Computed values

- TaNbO5 [#6]: PET-OMAD-S (machine-learned potential) volume of the unit cell (7 atoms) 96.41 Å³, volume per atom 13.77 Å³